Calculated properties

Compound	Symmetry	System	Functional	Result	experiment
orthorhombic Ba2CdSe3	Pnma	-	HSE06 hybrid DFT	high-frequency dielectric constant 5.47; refraction index 2.34; birefringence magnitude 0.030; normal-incidence reflectivity from ε∞ 0.161; electronic polarizability 26.6 Å³ per formula unit	-
ZrTaFeAl3	R3m	-	r2SCAN meta-GGA	lowest zone-centre optic mode frequency (negative when imaginary) 115.1 cm⁻¹	-
tetragonal Ag3CuIn4Te8	P-4	Zr_{In} (site 2 of 3), 1/8 substitution	r2SCAN meta-GGA	lattice constant a 6.419 angstrom; length of lattice vector c 12.89 angstrom; mean dopant-site bond length (CN = 4) 2.812 angstrom; change in average atomic volume 0.266 %	-
cubic Y12Ni6Pb	Im-3	-	r2SCAN meta-GGA	volume magnetization μ0M 0.045 T; spin polarization of the density of states at the Fermi level -15 %	-
orthorhombic La2Ir2Cu	Immm	-	r2SCAN meta-GGA	product of resistivity and electron mean free path along the least favourable axis 22.9 ×10⁻¹⁶ Ω m²	-
orthorhombic ZrVCu	Imma	-	PET-OMat-S (machine-learned potential)	lowest zone-centre optic mode frequency (negative when imaginary) 93.75 cm⁻¹	-
orthorhombic V2O3F	Imma	absolute temperature 600 K	r2SCAN+U	cubic anharmonic force as a percentage of the harmonic force at classical thermal displacements 21; percentage contribution of four-phonon processes to the scattering of heat-carrying phonons 12; percentage of κ_lat carried by phonon coherences 10	-
monoclinic C9H13NO6	P2_1	-	r2SCAN+rVV10	density-of-states mass of conduction electrons 27 m₀; 300 K effective density of conduction-band states NC 3.5e+21 cm^-3; energy distance from the lowest conduction band to the next 0.00 eV; mh* 7.7 m₀; density of states effective mass of holes 12 m₀; effective DOS Nv (T = 300 K) 1e+21 cm^-3	-
zinc blende CdTe	-	-	r2SCAN and r2SCAN+rVV10	largest ωLO among the polar modes 166 cm⁻¹	zone-centre LO phonon 21 meV, or 169 cm⁻¹ (zincblende, approximate)
HgBrCl	P21/m	-	r2SCAN + SOC	SOC-induced valence-band spin splitting 0.00 meV; valence-band spin-splitting constant 0.00 eV Å; conduction-band spin splitting 0.00 meV; conduction-band spin-splitting coefficient α 0.00 eV Å	-
monoclinic CoPO4·H2O	C2/c	-	r2SCAN+U	magnitude of the H quadrupole coupling constant 0.167 MHz; highest H NQR frequency 0.128 MHz; P-site Vzz -1.06 ×10²¹ V/m²; EFG asymmetry parameter η at the P site 0.58	-
rhombohedral InGa6As7	R3	-	HSE06 hybrid DFT	theoretical largest energy gap near the Fermi level 1.167 eV; theoretical energy gap between occupied and unoccupied states 1.167 eV	-